Calculated properties

Task: estimate the DFT-r2SCAN result for orthorhombic Ta5Pt3 (#65).
Answer: V/N 17 Å^3/atom

Q: What does r²SCAN+U shifted to the HSE06 gap give for CaCr2HfO6 (R3)?
A: The lowest photon energy with direct absorption coefficient α_dir ≥ 1 μm⁻¹ is 4.66 eV, the calculated E_onset − Eg is 0.07 eV, the lowest photon energy with direct absorption coefficient α_dir ≥ 10 μm⁻¹ is 4.74 eV, the α_dir(589 nm) is 0.00 per μm and the limiting efficiency of a 0.5-micrometre-thick solar cell based on the direct absorption spectrum is 0.0 %.

Task: estimate the DFT-r2SCAN result for tetragonal Sr2Au4AlSn3 (#115).
Answer: plasma frequency 5.28 eV, square root of the mean-square Fermi velocity 8.27 ×10⁵ m/s, ρλ 15.2 ×10⁻¹⁶ Ω m², lowest Drude plasma frequency 4.98 eV, ωp,max 5.42 eV and ρ0λ along the best axis 14.0 ×10⁻¹⁶ Ω m²

Task: estimate the DFT-PBEsol result for HfFeIr6 (Fm-3m) (remark: not the ground state).
Answer: formation energy -0.3 eV atom⁻¹

Task: estimate the r²SCAN+rVV10 result for P6/mmm YCo5(10-10) on R-3 CaMgC2O6(10-14).
Answer: minimum distance across the interface d_min 2.33 Å and interface dipole barrier 0.65 eV

Q: What does DFT-r2SCAN give for SrNi4Sb12 (Im-3) (remark: metallic, and in good metals electrons carry most of the heat)?
A: The K/μ is 2.47, the longitudinal sound velocity is 4.02 km/s, the transverse sound velocity is 2.06 km/s, the average elastic wave velocity vm is 2.31 km/s, the T_Debye is 240 K and the glass limit of κ_lat is 0.55 W m-1 K-1.

Q: What does DFT-HSE06 give for monoclinic K3Sr2OsO6 (#12)?
A: The calculated electronic band gap is 3.0 eV.

Task: estimate the r²SCAN+rVV10 and r²SCAN result for rhombohedral MgTe (#160) (remark: signs depend on the cell's orientation).
Answer: e15 -0.10 C m⁻², e22 0.04 C m⁻², e31 -0.11 C m⁻² and e33 0.24 C m⁻²